compound  symmetry  system  theory  remark  result
Mg2Cd3Se3Te2  R3m  -3.6% uniaxial strain along [0001], other dimensions held  SevenNet-0 (machine-learned potential)  -  lowest optical-branch frequency at the BZ center (negative for an imaginary mode) 21.21 cm⁻¹
C11b Cr2Al  -  -  HSE06  -  lowest optical-branch frequency at the BZ center (negative for an imaginary mode) 270.5 cm⁻¹
MoSSe  Cm  +2.25% biaxial strain in the (100) plane  CHGNet 0.3.0+D3(BJ) (machine-learned potential)  -  lowest optical-branch frequency at the BZ center (negative for an imaginary mode) 97.39 cm⁻¹
ordered Ba0.5Ca0.5Mg  P4/mmm  -  MACE-MPA-0 (machine-learned potential)  -  lowest optical-branch frequency at the BZ center (negative for an imaginary mode) 40.47 cm⁻¹
CoIrGe2  Pmn21  +2% uniaxial strain along [010], other dimensions held  HSE06  doubtful: it relaxed to a cell whose proportions differ from the given one's by over 8%  lowest optical-branch frequency at the BZ center (negative for an imaginary mode) 84.90 cm⁻¹
VWS2Te2  P3m1  -  rVV10  -  lowest optical-branch frequency at the BZ center (negative for an imaginary mode) 20.21 cm⁻¹
Cu2C  Fm-3m  -  HSE06  -  lowest optical-branch frequency at the BZ center (negative for an imaginary mode) 206.3 cm⁻¹
stannite Cu2HgSiTe4  -  +3% biaxial strain in the (110) plane, other dimensions held  r2SCAN  -  lowest optical-branch frequency at the BZ center (negative for an imaginary mode) 35.51 cm⁻¹
Na2ZnSiS2Se2  Fmm2  -1.2% biaxial strain in the (010) plane  PBEsol  -  lowest optical-branch frequency at the BZ center (negative for an imaginary mode) 57.68 cm⁻¹; relative permittivity εr (electronic contribution, averaged over directions) 4.827; polarization-averaged long-wavelength refractive index 2.197
YScZn2  P4/mmm  -  HSEsol  -  lowest optical-branch frequency at the BZ center (negative for an imaginary mode) 125.2 cm⁻¹
Ni3Ga  Pm-3m  -  AM05  -  lowest optical-branch frequency at the BZ center (negative for an imaginary mode) 185.0 cm⁻¹
Be2Mg3Se5  R3m  -  HSE06  -  lowest optical-branch frequency at the BZ center (negative for an imaginary mode) 33.64 cm⁻¹